{"compound": "Mg2Ga2SeS4", "space_group": "P-3m1", "system": "temperature: 600 K", "method": "r2SCAN+rVV10", "phonon frequency below which 50% of the heat is carried [cm⁻¹]": 71, "phonon frequency below which 90% of the heat is carried [cm⁻¹]": 125}
{"compound": "Pa2N3Cl", "space_group": "C2/m", "system": "temperature: 600 K", "method": "r2SCAN+rVV10", "phonon frequency below which 50% of the heat is carried [cm⁻¹]": 49, "phonon frequency below which 90% of the heat is carried [cm⁻¹]": 393}
{"compound": "YPSe2S2", "space_group": "P-1", "system": "temperature: 300 K", "method": "r2SCAN+rVV10", "phonon frequency below which 50% of the heat is carried [cm⁻¹]": 33, "phonon frequency below which 90% of the heat is carried [cm⁻¹]": 98}
{"compound": "In6TeO12", "space_group": "R-3", "system": "temperature: 300 K", "method": "r²SCAN", "phonon frequency below which 50% of the heat is carried [cm⁻¹]": 48, "phonon frequency below which 90% of the heat is carried [cm⁻¹]": 140}